DFT results

BeCdSe₂ (I-42d) was studied in derived from AMSET without the carriers' screening of phonons (r²SCAN's bands fitted to HSE06's, with spin-orbit coupling), and from the phonons' Boltzmann equation (r²SCAN), where its p-type zT_max at 600 K with κ_lat extrapolated from 300 K equals 0.145.